First-principles data

Formula  Space group  Case  Functional  Result
orthorhombic TiRh  No. 63  wavelength: 633, thickness: 10  r2SCAN, for the best-conducting or the mean polarisation  ħω_p of the lowest plasmon (most conductive polarisation or polarisation average) 11.17 eV
tetragonal BaCaRh4P4  No. 123  -  DFT (r2SCAN)  theoretical density 6.67 g cm⁻³; energy relative to competing phases 26 meV/atom; cohesive energy of the solid 5.02 eV per atom; electronic density of states at the Fermi level N(EF) 0.35 per eV per atom